Simulation summary

MACE-MPA-0 (machine-learned potential) gives Ga₄SnSb₂Te in Fmm2, orthorhombic a unit-cell volume (Z = 12) of 2898 Å³.